Computed values

[r²SCAN+rVV10] Sn2InPd4Sb [I4/mmm, no. 139]: unit cell volume = 325.6 Å³, number of atoms in the cell = 16
[r2SCAN] PtCaP6 [C2/m, no. 12]: cell volume V (16 atoms) = 333.3 Å³
[r2SCAN] CoTi2B2 [P4/mbm, no. 127]: unit-cell volume = 104.0 Å³, number of formula units Z = 2, volume per atom = 10.40 Å³
[PET-OMat-S+D3(BJ) (machine-learned potential)] orthorhombic NbPO5: unit cell volume (Z = 4) = 420.1 Å³